{"compound": "SrRhPtGe2", "space_group": "I-4m2", "method": "r²SCAN", "unscreened Drude ħω_p [eV]": 3.97, "lowest principal unscreened plasma frequency [eV]": 3.80, "lowest plasmon excitation energy [eV]": 14.17, "Q_LSP (−ε′/ε″) at 633 nm": 0.07, "solar absorptivity of the opaque material [%]": 47, "visible light transmittance of a 10 nm film [%]": 35}
{"compound": "AgAu3In", "space_group": "P21/m", "method": "r²SCAN", "unscreened Drude ħω_p [eV]": 7.13, "lowest principal unscreened plasma frequency [eV]": 6.14, "Q_LSP (−ε′/ε″) at 633 nm": 2.0, "solar absorptivity of the opaque material [%]": 20, "visible light transmittance of a 10 nm film [%]": 36, "spectral extent of optical hyperbolicity [eV]": 0.00}
{"compound": "RuZn2Zr", "space_group": "Pmmn", "method": "r²SCAN", "unscreened Drude ħω_p [eV]": 4.07, "lowest principal unscreened plasma frequency [eV]": 3.64, "lowest plasmon excitation energy [eV]": 15.23, "solar absorptivity of the opaque material [%]": 44, "visible light transmittance of a 10 nm film [%]": 19, "spectral extent of optical hyperbolicity [eV]": 0.00}
{"compound": "MgNiSrZn2", "space_group": "Imm2", "method": "r²SCAN", "unscreened Drude ħω_p [eV]": 5.15, "lowest principal unscreened plasma frequency [eV]": 4.67, "lowest plasmon excitation energy [eV]": 11.14, "Q_LSP (−ε′/ε″) at 633 nm": 0.77, "solar absorptivity of the opaque material [%]": 27, "visible light transmittance of a 10 nm film [%]": 30}
{"compound": "Y4NiAl", "space_group": "F-43m", "method": "r²SCAN", "unscreened Drude ħω_p [eV]": 1.61, "lowest plasmon excitation energy [eV]": 12.58, "solar absorptivity of the opaque material [%]": 43, "visible light transmittance of a 10 nm film [%]": 22, "average interband ε₂ between 800 and 2500 nm": 35}
{"compound": "GaS4Sc5", "space_group": "I4/m", "method": "r²SCAN", "unscreened Drude ħω_p [eV]": 3.84, "lowest principal unscreened plasma frequency [eV]": 3.62, "lowest plasmon excitation energy [eV]": 18.80, "Q_LSP (−ε′/ε″) at 633 nm": 0.00, "solar absorptivity of the opaque material [%]": 51, "visible light transmittance of a 10 nm film [%]": 39}
{"compound": "AsP3Te4Y8", "space_group": "R-3m", "method": "r2SCAN+rVV10", "unscreened Drude ħω_p [eV]": 3.74, "lowest principal unscreened plasma frequency [eV]": 2.61, "lowest plasmon excitation energy [eV]": 1.46, "width of the transparency window above the plasmon [eV]": 0.00, "solar absorptivity of the opaque material [%]": 62, "visible light transmittance of a 10 nm film [%]": 56}
{"compound": "Ca3Ag2InAl6", "space_group": "R-3m", "method": "r²SCAN", "unscreened Drude ħω_p [eV]": 4.70, "lowest principal unscreened plasma frequency [eV]": 3.69, "lowest plasmon excitation energy [eV]": 12.50, "Q_LSP (−ε′/ε″) at 633 nm": 0.25, "solar absorptivity of the opaque material [%]": 34, "visible light transmittance of a 10 nm film [%]": 21}
{"compound": "Ba6Bi2FN", "space_group": "Fm-3m", "method": "r2SCAN+rVV10", "unscreened Drude ħω_p [eV]": 3.32, "lowest plasmon excitation energy [eV]": 1.46, "width of the transparency window above the plasmon [eV]": 0.00, "solar absorptivity of the opaque material [%]": 61, "visible light transmittance of a 10 nm film [%]": 61, "average interband ε₂ between 800 and 2500 nm": 8.2}
{"compound": "Ta5Cr4Mn", "space_group": "P4/mmm", "method": "r²SCAN", "unscreened Drude ħω_p [eV]": 5.16, "lowest principal unscreened plasma frequency [eV]": 3.90, "lowest plasmon excitation energy [eV]": 22.68, "solar absorptivity of the opaque material [%]": 42, "visible light transmittance of a 10 nm film [%]": 18, "spectral extent of optical hyperbolicity [eV]": 0.00}
{"compound": "CeNi2Sn2", "space_group": "I4/mmm", "method": "r²SCAN", "unscreened Drude ħω_p [eV]": 3.72, "lowest principal unscreened plasma frequency [eV]": 3.60, "solar absorptivity of the opaque material [%]": 48, "visible light transmittance of a 10 nm film [%]": 43, "average interband ε₂ between 800 and 2500 nm": 25}
{"compound": "MgFeGa", "space_group": "P4/nmm", "method": "r²SCAN", "unscreened Drude ħω_p [eV]": 5.52, "lowest principal unscreened plasma frequency [eV]": 5.10, "lowest plasmon excitation energy [eV]": 14.72, "Q_LSP (−ε′/ε″) at 633 nm": 0.30, "solar absorptivity of the opaque material [%]": 37, "visible light transmittance of a 10 nm film [%]": 31}
{"compound": "In3Mg8", "space_group": "C2/m", "method": "r²SCAN", "unscreened Drude ħω_p [eV]": 6.88, "lowest principal unscreened plasma frequency [eV]": 6.50, "lowest plasmon excitation energy [eV]": 11.34, "Q_LSP (−ε′/ε″) at 633 nm": 1.8, "solar absorptivity of the opaque material [%]": 14, "visible light transmittance of a 10 nm film [%]": 17}
{"compound": "CaRh2SrZn", "space_group": "Imm2", "method": "r²SCAN", "unscreened Drude ħω_p [eV]": 3.64, "lowest principal unscreened plasma frequency [eV]": 2.87, "lowest plasmon excitation energy [eV]": 8.92, "Q_LSP (−ε′/ε″) at 633 nm": 0.01, "solar absorptivity of the opaque material [%]": 47, "visible light transmittance of a 10 nm film [%]": 34}
{"compound": "CoMnO6Sr2", "space_group": "I4/mmm", "method": "r2SCAN+U", "unscreened Drude ħω_p [eV]": 2.93, "lowest principal unscreened plasma frequency [eV]": 2.88, "solar absorptivity of the opaque material [%]": 67, "visible light transmittance of a 10 nm film [%]": 55, "spectral extent of optical hyperbolicity [eV]": 0.00, "average interband ε₂ between 800 and 2500 nm": 3.7}
{"compound": "Mg2Pd2Zn3", "space_group": "C2/m", "method": "r²SCAN", "unscreened Drude ħω_p [eV]": 7.23, "lowest principal unscreened plasma frequency [eV]": 6.52, "lowest plasmon excitation energy [eV]": 11.43, "Q_LSP (−ε′/ε″) at 633 nm": 1.9, "solar absorptivity of the opaque material [%]": 21, "visible light transmittance of a 10 nm film [%]": 39}
{"compound": "InIr5Sc6", "space_group": "Immm", "method": "r²SCAN", "unscreened Drude ħω_p [eV]": 2.36, "lowest principal unscreened plasma frequency [eV]": 2.20, "lowest plasmon excitation energy [eV]": 13.00, "Q_LSP (−ε′/ε″) at 633 nm": 0.58, "solar absorptivity of the opaque material [%]": 39, "visible light transmittance of a 10 nm film [%]": 45}
{"compound": "IrMnRuTi", "space_group": "F-43m", "method": "r²SCAN", "unscreened Drude ħω_p [eV]": 3.86, "lowest plasmon excitation energy [eV]": 10.79, "solar absorptivity of the opaque material [%]": 42, "visible light transmittance of a 10 nm film [%]": 12, "average interband ε₂ between 800 and 2500 nm": 28}
{"compound": "SbSc2", "space_group": "P4/nmm", "method": "r²SCAN", "unscreened Drude ħω_p [eV]": 2.92, "lowest principal unscreened plasma frequency [eV]": 1.66, "lowest plasmon excitation energy [eV]": 15.27, "solar absorptivity of the opaque material [%]": 55, "visible light transmittance of a 10 nm film [%]": 43, "spectral extent of optical hyperbolicity [eV]": 0.00}
{"compound": "AlIn2Mg", "space_group": "I-4m2", "method": "r²SCAN", "unscreened Drude ħω_p [eV]": 9.34, "lowest principal unscreened plasma frequency [eV]": 9.20, "lowest plasmon excitation energy [eV]": 12.03, "Q_LSP (−ε′/ε″) at 633 nm": 2.4, "solar absorptivity of the opaque material [%]": 11, "visible light transmittance of a 10 nm film [%]": 12}
{"compound": "La2NiRuB2N2", "space_group": "P-4m2", "method": "r²SCAN", "unscreened Drude ħω_p [eV]": 3.57, "lowest principal unscreened plasma frequency [eV]": 3.20, "lowest plasmon excitation energy [eV]": 12.77, "solar absorptivity of the opaque material [%]": 54, "visible light transmittance of a 10 nm film [%]": 29, "spectral extent of optical hyperbolicity [eV]": 0.00}
{"compound": "Mo3Sb7 (molybdenum antimonide)", "space_group": "Im-3m", "method": "r²SCAN", "unscreened Drude ħω_p [eV]": 2.32, "solar absorptivity of the opaque material [%]": 52, "visible light transmittance of a 10 nm film [%]": 15, "average interband ε₂ between 800 and 2500 nm": 9.1}
{"compound": "CoNiScTi", "space_group": "F-43m", "method": "r²SCAN", "unscreened Drude ħω_p [eV]": 3.99, "lowest plasmon excitation energy [eV]": 14.51, "solar absorptivity of the opaque material [%]": 47, "visible light transmittance of a 10 nm film [%]": 29, "average interband ε₂ between 800 and 2500 nm": 24}
{"compound": "B2Ru5Ta2Zn", "space_group": "P4/mbm", "method": "r²SCAN", "unscreened Drude ħω_p [eV]": 3.63, "lowest principal unscreened plasma frequency [eV]": 2.39, "lowest plasmon excitation energy [eV]": 9.68, "solar absorptivity of the opaque material [%]": 47, "visible light transmittance of a 10 nm film [%]": 17, "spectral extent of optical hyperbolicity [eV]": 0.00}
{"compound": "Cu2PdPt", "space_group": "R3m", "method": "r²SCAN", "unscreened Drude ħω_p [eV]": 6.63, "lowest principal unscreened plasma frequency [eV]": 5.08, "Q_LSP (−ε′/ε″) at 633 nm": 0.58, "solar absorptivity of the opaque material [%]": 30, "visible light transmittance of a 10 nm film [%]": 25, "spectral extent of optical hyperbolicity [eV]": 0.00}
{"compound": "NbZr", "space_group": "Pmmn", "method": "r²SCAN", "unscreened Drude ħω_p [eV]": 4.57, "lowest principal unscreened plasma frequency [eV]": 3.66, "lowest plasmon excitation energy [eV]": 12.45, "Q_LSP (−ε′/ε″) at 633 nm": 0.35, "solar absorptivity of the opaque material [%]": 34, "visible light transmittance of a 10 nm film [%]": 23}
{"compound": "Cu2Ga2La", "space_group": "I4/mmm", "method": "r²SCAN", "unscreened Drude ħω_p [eV]": 5.41, "lowest principal unscreened plasma frequency [eV]": 5.12, "lowest plasmon excitation energy [eV]": 13.56, "Q_LSP (−ε′/ε″) at 633 nm": 0.69, "solar absorptivity of the opaque material [%]": 38, "visible light transmittance of a 10 nm film [%]": 42}
{"compound": "AlAuCu2Se4", "space_group": "I-42m", "method": "r²SCAN", "unscreened Drude ħω_p [eV]": 2.94, "lowest plasmon excitation energy [eV]": 1.93, "width of the transparency window above the plasmon [eV]": 1.10, "solar absorptivity of the opaque material [%]": 55, "visible light transmittance of a 10 nm film [%]": 92, "spectral extent of optical hyperbolicity [eV]": 0.00}
{"compound": "hcp rhenium", "space_group": "P6_3/mmc", "method": "r²SCAN", "unscreened Drude ħω_p [eV]": 7.67, "lowest principal unscreened plasma frequency [eV]": 7.01, "solar absorptivity of the opaque material [%]": 35, "visible light transmittance of a 10 nm film [%]": 18, "spectral extent of optical hyperbolicity [eV]": 0.00, "average interband ε₂ between 800 and 2500 nm": 34}
{"compound": "GeSi2V5", "space_group": "I4/mcm", "method": "r²SCAN", "unscreened Drude ħω_p [eV]": 3.06, "lowest plasmon excitation energy [eV]": 20.58, "solar absorptivity of the opaque material [%]": 42, "visible light transmittance of a 10 nm film [%]": 24, "spectral extent of optical hyperbolicity [eV]": 0.00, "average interband ε₂ between 800 and 2500 nm": 43}
{"compound": "Ag3GaSr", "space_group": "I4mm", "method": "r²SCAN", "unscreened Drude ħω_p [eV]": 5.42, "lowest principal unscreened plasma frequency [eV]": 5.23, "lowest plasmon excitation energy [eV]": 3.90, "width of the transparency window above the plasmon [eV]": 0.00, "Q_LSP (−ε′/ε″) at 633 nm": 1.1, "solar absorptivity of the opaque material [%]": 25}
{"compound": "As3La8SbTe4", "space_group": "R-3m", "method": "r2SCAN+rVV10", "unscreened Drude ħω_p [eV]": 3.19, "lowest principal unscreened plasma frequency [eV]": 2.89, "lowest plasmon excitation energy [eV]": 1.35, "width of the transparency window above the plasmon [eV]": 0.30, "solar absorptivity of the opaque material [%]": 63, "visible light transmittance of a 10 nm film [%]": 57}